Computed values

When monoclinic NaAgCuBr₅ in C2/c, monoclinic is calculated with r²SCAN+U+rVV10, the net moment is 0.00 μB/formula unit.
When triclinic Tl₂CN₂ (thallium carbodiimide) in P1̄, triclinic is calculated with HSE06+D3, the net moment is 0.00 μB/formula unit.
When monoclinic Li₃CuV₄O₁₂ in C2, monoclinic is calculated with r²SCAN+rVV10, the net magnetic moment is 0.00 μB per formula unit.
When Ba5P2O2 in Ima2 is calculated with r²SCAN+rVV10, the net moment is 0.00 μB per formula unit.
We ran r²SCAN on trigonal Pd₃AuSn₂ in P3̄m1, trigonal and found that its magnetic moment is 0.00 μB per formula unit.
We ran r²SCAN on cubic CaErMg₂ in Fm3̄m, cubic (remark: 4f moments left out) and found that its net moment is 0.00 μB/formula unit.
We ran PBEsol on orthorhombic Mn₂OTe in Pmm2, orthorhombic and found that its total spin moment per formula unit is 0.00 μB.
We ran r²SCAN on USc6C6 in P1 and found that its net magnetic moment is 0.00 μB/formula unit.